r2SCAN meta-GGA gives a neutral Mg vacancy defect in CsMg2Zn2As3 (space group Pmmm) (32-atom supercell) an average outward movement of the atoms coordinating the defect site of -0.025 angstrom and a largest displacement of a host atom of 0.197 angstrom.

DFT (PBEsol) predicts that a neutral S vacancy (site 1 of 6) in ScIn3S6 (space group P21/m) (40-atom cell) has an average outward movement of the atoms coordinating the defect site of -0.279 angstrom and a largest displacement of a host atom of 0.642 angstrom.

HSE06 hybrid DFT gives a neutral S vacancy defect (5-fold site) in Sr2SiS4 (space group Ama2) (28-atom supercell) an average outward movement of the atoms coordinating the defect site of -0.331 angstrom and a largest displacement of a host atom of 0.395 angstrom.

HSE06 hybrid DFT predicts that a neutral O vacancy defect (site 5 of 7) in Mg2Nb2O7 (space group P-1) (44-atom supercell) has an average outward movement of the atoms coordinating the defect site of 0.068 angstrom and a largest displacement of a host atom of 0.230 angstrom.

r2SCAN meta-GGA gives a neutral Cd vacancy defect in MgCdZn2O4 (space group P-42m) (32-atom supercell) an average outward movement of the atoms coordinating the defect site of 0.044 angstrom and a largest displacement of a host atom of 0.064 angstrom.